First-principles data

When Sc3Ge5 [Fdd2, #43] is calculated with r2SCAN, the energy above hull is 61 meV/atom, the cohesive energy is 4.54 eV/atom, the states at Fermi level is 0.34 per eV per atom, the unenhanced Sommerfeld coefficient is 6.40 mJ/(mol K²) and the density is 5.53 g/cm³.
We ran r2SCAN on Sr2Pd12Sb7 [P-3] and found that its energy above hull is 8 meV/atom, its cohesive energy is 3.99 eV/atom, its states at Fermi level is 0.48 per eV per atom, its unenhanced Sommerfeld coefficient is 23.5 mJ/(mol K²), its density is 9.09 g/cm³ and its formation energy with spin-orbit coupling is -0.617 eV/atom.
We ran r2SCAN on V6PtSi [Pm-3, #200] and found that its energy above hull is 18 meV/atom, its cohesive energy is 5.28 eV/atom, its states at Fermi level is 1.41 per eV per atom, its unenhanced Sommerfeld coefficient is 26.56 mJ/(mol K²), its density is 8.28 g/cm³ and its formation energy with spin-orbit coupling is -0.493 eV/atom.
We ran r2SCAN on Y2InAl2 [Cmmm, #65] and found that its energy above hull is 28 meV/atom, its cohesive energy is 4.13 eV/atom, its states at Fermi level is 0.52 per eV per atom, its unenhanced Sommerfeld coefficient is 6.15 mJ/(mol K²) and its density is 4.99 g/cm³.
When Ba3EuTa2O9 [P-3m1, #164] is calculated with r2SCAN, the energy above hull is 0.0 meV/atom, the cohesive energy is 6.60 eV/atom, the states at Fermi level is 0.22 per eV per atom, the unenhanced Sommerfeld coefficient is 7.7 mJ/(mol K²), the density is 7.75 g/cm³ and the formation energy with spin-orbit coupling is -3.280 eV/atom.
We ran r²SCAN+rVV10 on La6GeSi2Br3 [C2/m, #12] and found that its energy above hull is 0.0 meV/atom, its cohesive energy is 5.00 eV/atom, its states at Fermi level is 0.45 per eV per atom, its unenhanced Sommerfeld coefficient is 12.8 mJ/(mol K²) and its density is 5.50 g/cm³.
When Rb3Ce2ZrS6 [C2/m, #12] is calculated with r²SCAN+rVV10, the energy above hull is 47 meV/atom, the cohesive energy is 4.93 eV/atom, the states at Fermi level is 0.28 per eV per atom, the unenhanced Sommerfeld coefficient is 8.0 mJ/(mol K²) and the density is 4.11 g/cm³.
When La3Pt8Cu [R3m, #160] is calculated with r2SCAN, the energy above hull is 37 meV/atom, the cohesive energy is 6.06 eV/atom, the states at Fermi level is 0.56 per eV per atom, the unenhanced Sommerfeld coefficient is 15.7 mJ/(mol K²), the density is 14.69 g/cm³ and the formation energy with spin-orbit coupling is -0.936 eV/atom.